Simulation summary

We ran r²SCAN+rVV10 on C10H10Fe2O6Se2Sn in P-1 and found that its energy above hull (E_hull) is 330 meV per atom, its cohesive energy is 4.74 eV atom⁻¹, its crystal density is 2.53 g/cc and its ΔE_f with SOC is -0.345 eV atom⁻¹.
We ran the Wannier-Mott model (on r²SCAN's masses and permittivity) on ordered Sn0.5Ge0.5O2 in Cmmm, orthorhombic (remark: by the Wannier-Mott model) and found that its calculated binding energy of the exciton associated with the optical gap is 0.15 eV.
We ran DD-r²SCANH with spin-orbit coupling on ZnBeTe2 (zinc beryllium telluride) in P-4m2, tetragonal and found that its DD-r²SCANH E_g(min. direct) − E_g(fundamental) is 0.31 eV.
When FeC6O4Cl2·3H2O in C2/c, monoclinic is calculated with r²SCAN+U+rVV10, the average net Bader charge per Fe atom is 1.59 e, the average net Bader charge per H atom is 0.64 e, the average net Bader charge per C atom is 0.62 e, the average net Bader charge per O atom is -1.24 e and the average net Bader charge per Cl atom is -0.22 e.
We ran r2SCAN meta-GGA on ordered Au7In0.5Al0.5 in Amm2, orthorhombic and found that its electric field gradient (EFG) V_zz at indium nuclei is -0.80 ×10²¹ V/m², its EFG asymmetry (In) is 0.78, its In quadrupolar coupling magnitude is 14.9 MHz, its highest NQR transition frequency for In is 2.35 MHz, its electric field gradient (EFG) V_zz at aluminum nuclei is -1.28 ×10²¹ V/m² and its EFG asymmetry (Al) is 0.96.
When a PtIn2(111) [Fm-3m] contact on ZnS(0001)A [P6_3mc] [4H polytype] is calculated with r²SCAN+rVV10 with HSE06 band edges (remark: this method failed a lab check: a barrier's change between two metals on one substrate), the Schottky barrier to the conduction band is 1.65 eV and the Schottky barrier to the valence band is 1.80 eV.
When BaB2C2 in P4/mbm is calculated with r2SCAN meta-GGA, the average volume of barium atoms by Bader partitioning is 24.4 Å3, the average volume of boron atoms by Bader partitioning is 3.7 Å3 and the average volume of carbon atoms by Bader partitioning is 17.4 Å3.
When Sr2ZnBiP (strontium zinc bismuth phosphide) in P2_1/m, monoclinic is calculated with HSE06 hybrid DFT, the calculated energy gap is 0.84 eV.
We ran HSE06 hybrid DFT on fluorite-type Al2Cu in Fm-3m, cubic (remark: doubtful: it includes the strain energy of another functional's geometry) and found that its heat of formation is -0.17 eV atom⁻¹. Measurements on Al2Cu (θ, I4/mcm) find a formation enthalpy of -40.2 kJ/mol.
We ran r²SCAN+SOC on wurtzite-stannite Cu2HgGeS4 in Pmn21 (remark: The undoped crystal's own electrons and holes change the coefficient by 10 μV/K or more up to 10¹⁹ per cm³ at 600 K and up to 10²⁰ at 900 K, and the second set's often at heavier doping and lower temperature too. Those values, of which some even have their sign reversed, hang on the gap, and on giving electrons and holes the same relaxation time. r2SCAN usually makes a gap too narrow. HSE06 gives these bands a gap of 1.18 eV) and found that its intrinsic thermopower at 300 K with a scattering rate proportional to the density of states is -561 μV K⁻¹, its intrinsic thermopower at 600 K with a scattering rate proportional to the density of states is -266 μV K⁻¹ and its intrinsic thermopower at 900 K with a scattering rate proportional to the density of states is -172 μV K⁻¹.
When Y on Ca's site in anhydrite (CaSO4) in Cmcm (in the growth that favours it most) is calculated with r²SCAN with HSE06 band edges, the ΔH_f (E_F = E_VBM + E_g/2) is 0.64 eV.
We ran SCAN+rVV10 on SrGe2P2 in C2/m, monoclinic and found that its calculated energy gap is 0.00 eV.
When Lu6IO12 in R-3, rhombohedral is calculated with r2SCAN meta-GGA, the energy above hull (E_hull) is 2 meV per atom, the cohesive energy is 6.36 eV atom⁻¹, the crystal density is 9.17 g/cc and the ΔE_f with SOC is -3.128 eV atom⁻¹.
When Pb2ZrTiO6(110) [I4mm] [perovskite (100)]/ZnCr2O4(100) [Fd-3m] is calculated with r²SCAN+rVV10, the minimum interfacial distance is 1.91 Å and the interface dipole is -1.83 eV.
When Tb on top of CdSe(000-1) is calculated with r2SCAN meta-GGA, the interface energy is -3.09 J/m².
We ran r2SCAN meta-GGA on barium cuprate (BaCuO2) in Cmcm, orthorhombic and found that its 5p-projected electron count per Ba site in the occupied bands is 5.9, its normalized first moment of the occupied Ba 5p projected density of states about the VBM is -11.84 eV, its 3d-projected electron count per Cu site in the occupied bands is 9.3, its normalized first moment of the occupied Cu 3d projected density of states about the VBM is -2.85 eV, its 2p-projected electron count per O site in the occupied bands is 5.2 and its normalized first moment of the occupied O 2p projected density of states about the VBM is -2.98 eV.
When Ra2CaPoO6 in Fm-3m, cubic is calculated with r²SCAN shifted to the HSE06 gap, the photon energy at which the direct absorption coefficient reaches 10 μm⁻¹ is 4.11 eV, the optical absorption coefficient for vertical transitions at a wavelength of 589 nm is 0.00 per μm and the maximum theoretical PV efficiency for a 0.5-micrometer-thick absorber (direct absorption only) is 1.0 %.
When ordered Mg0.25Cd0.25Zn0.5S in I-42m, tetragonal (under uniaxial strain of -1.5% in the [110] direction) is calculated with DFT (PBEsol), the softest optical mode frequency at q = 0 (negative if unstable) is 72.61 cm-1, the ε_∞ (isotropic average) is 5.597 and the isotropically averaged refractive index n(λ → ∞) is 2.366.
We ran r²SCAN+DMFT at 600 K with a fixed double counting on intermetallic WFe2 in I4/mmm, tetragonal (double counting: fixed, bands: r2scan, kelvin: 600) and found that its minimum of the magnetic-ion character at the VBM and at the CBM (DMFT, 0 if gapless or if the gap is set by a wide band) is 0.00 % and its mean long-time local moment on iron in dynamical mean-field theory is 1.32 μ_B.
When Mg3WO6 (magnesium tungsten oxide) in R3, rhombohedral is calculated with DFT (PBEsol), the elastic stiffness coefficient c13 is 85.65 GPa, the elastic stiffness coefficient c33 is 258.3 GPa, the elastic stiffness coefficient c44 is 75.63 GPa, the Poisson's ratio (Voigt–Reuss–Hill average) is 0.276, the speed of sound (longitudinal, polycrystalline) is 6.855 km/s and the polycrystalline transverse sound velocity is 3.813 km/s.
When intermetallic HfTi2Zn3 in P4/mmm, tetragonal is calculated with r2SCAN meta-GGA, the volume dependence of the magnetic moment, ∂ln m/∂ln V is 15.0 and the bulk modulus of elasticity is 119 GPa.
When P42/mnm CrO2(110) on Fm-3m Rh(100) is calculated with r²SCAN+rVV10, the ideal work of separation (W_sep) is 2.55 J/m², the minimum interfacial distance is 1.85 Å and the contact potential difference is 0.760 eV.
We ran r²SCAN+rVV10 on non-crystalline La22Hf8.5Zr6.2Si1.9O51.5N9.8 (remark: a learned potential made the glass) and found that its mass per unit volume is 6.575 g/cc, its E-modulus is 98.489 GPa, its average coordination number of the cations is 6.104, its average distance between bonded atoms is 2.327 Å and its energy of formation from the elements is -3.325 eV atom⁻¹.
When intermetallic BaAu4In3 in P4/mmm, tetragonal is calculated with r2SCAN meta-GGA, the electric field gradient (EFG) V_zz at barium nuclei is -4.68 ×10²¹ V/m², the EFG asymmetry (Ba) is 0.00, the Ba quadrupolar coupling magnitude is 26.7 MHz and the highest NQR transition frequency for Ba is 13.4 MHz.
We ran DFT (PBEsol) on B2NP in Pmc2_1, orthorhombic (remark: without LO-TO splitting) and found that its top zone-centre optical mode is 958 cm-1.
We ran r²SCAN+rVV10 with HSE06 band edges on R-3m RbNdO2(0001) on P63mc ZnO(0001)A, fit 2 (remark: 4f levels left out) and found that its E_v(RbNdO2) - E_v(ZnO) is 1.71 eV and its E_c(RbNdO2) - E_c(ZnO) is 3.98 eV.
We ran r2SCAN meta-GGA on BaB2S4 in Cc, monoclinic and found that its average net Bader charge per Ba atom is 1.56 e, its average net Bader charge per B atom is 1.70 e and its average net Bader charge per S atom is -1.24 e.
When ordered Cd0.5Zn0.5SiAs2 in I-4, tetragonal (600 K) is calculated with r2SCAN meta-GGA, the lattice contribution to the thermal conductivity along a within one grain of size 100 nm is 2.8 W m⁻¹ K⁻¹, the lattice thermal conductivity along the b axis within a single 100 nm grain is 2.8 W m⁻¹ K⁻¹ and the phonon thermal conductivity in the c direction inside one 100 nm grain is 2.1 W m⁻¹ K⁻¹.
We ran HSE06 hybrid DFT on intermetallic Pt2CuGa in I4/mmm, tetragonal and found that its calculated energy gap is 0.00 eV.
When Nb4Co5Sb5 (niobium cobalt antimonide) in I-4, tetragonal is calculated with r2SCAN meta-GGA, the 5p-projected electron count per Sb site in the occupied bands is 3.5 and the normalized first moment of the occupied Sb 5p projected density of states about the VBM is -3.30 eV.
We ran DFT (PBEsol) on Ti4Au4Al3In in Imm2 and found that its atomic volume is 16.5 Å3/atom.
We ran r2SCAN meta-GGA on Ta2VCr3 in R-3m and found that its R at λ = 450 nm is 65 %, its R at λ = 550 nm is 64 %, its R at λ = 633 nm is 64 % and its R at λ = 650 nm is 64 %.